DFT results

compound; method; remark; vibrational entropy at 300 K [k_B per atom]; zero-point energy [meV/atom]
glassy Se0.61Sb0.32Ge0.07; r2SCAN+rVV10; a learned potential made the glass; 5.29; 23.2